First-principles data

compound; space group; case; method; computed minimum vertical band gap [eV]
monoclinic PbSi₅; C2/m; -; r2SCAN meta-GGA; 0.177
orthorhombic InGa₂Al₃N₆; Amm2; -; HSE06 hybrid DFT; 2.805
monoclinic Sr₃MoO₆; C2/m; with the lattice vectors of Ba₃MoO₆; vdW-DF3-opt1; 2.215
MgSi2O5; Cmcm; -; HSE06 hybrid DFT; 6.852